At the DFT-r2SCAN level, MgP2 (space group Cmce) (at 600 K) shows an a-axis lattice thermal conductivity of 2.1 W/m·K, a lattice contribution to the b-axis thermal conductivity of 1.5 W/m·K and a LTC along the c-axis of 1.9 W/m·K. According to DFT-r2SCAN, a-Fe0.56Co0.25B0.14Zr0.05 (remark: a learned potential made the glass) has a constant-volume specific heat (harmonic approximation, 100 K) of 0.230 J/(g K), a constant-volume specific heat (harmonic approximation, 150 K) of 0.320 J/(g K), a constant-volume specific heat (harmonic approximation, 200 K) of 0.372 J/(g K), a constant-volume specific heat (harmonic approximation, 250 K) of 0.403 J/(g K), a constant-volume specific heat (harmonic approximation, 300 K) of 0.423 J/(g K) and a constant-volume specific heat (harmonic approximation, 400 K) of 0.446 J/(g K). According to r2SCAN+rVV10, In (101) on a ZnO (10−10) (wurtzite structure) substrate (remark: this method failed a lab check: a work of adhesion's change between two substrates) has an ideal work of separation of 1.05 J m⁻², a min(W_sep, 2γ_metal) of 1.03 J m⁻² and an equilibrium contact angle of 0 °. At the r2SCAN+rVV10 shifted to the HSE06 gap level, C10H4N2S2 (space group P-1) shows a refractive index n at 25° from [100] (λ = 589 nm) of 1.59, a n (λ = 589 nm, E at 36° to c) of 2.06 and a refractive index n at 34° from [010] (λ = 589 nm) of 3.16. At the r2SCAN+rVV10 level, the Sr3AlN3(132) surface (space group C2/m) shows a surface formation energy of 1.10 J m⁻². At the DFT-r2SCAN level, the SrRu2O6(10-10) surface (space group P63/mcm) (terminated by a half-occupied layer of SrO2 over Ru) shows an energy of filled surface states above the top of the valence band of 0.37 eV and a half the trace of the surface stress tensor (tensile positive) of -0.7 N/m. At the r2SCAN+rVV10 with HSE06 band edges level, a TiC (100) (Fm-3m) contact on MgO (100) (Fm-3m) (remark: this method failed a lab check: a barrier's change between two metals on one substrate) shows an n-SBH of 3.27 eV and a p-SBH of 3.43 eV. At the DFT-r2SCAN level, KSn4(PO4)3 (space group R3c) (at 300 K) shows a 50% quantile of the κ_L-weighted phonon frequency distribution of 27 1/cm. At the DFT-PBEsol level, Ga2NP (space group Pmm2) shows a frequency of the lowest Γ-point optical mode (negative values denote imaginary frequencies) of 77.58 1/cm. According to DFT-r2SCAN, Ba4SrO5 (space group I4/m) has an electron effective mass m* of 0.53 m_e. According to DFT-HSE06, HgZnTe2 (space group P3m1) has an atomic volume of 32.0 A^3/atom. At the DFT-r2SCAN level, cubic spinel CdIn2O4 (+2.4% biaxial strain in the (111) plane, other dimensions held) (remark: without LO-TO splitting) shows a highest phonon wavenumber at q = 0 (without LO–TO splitting) of 562 1/cm.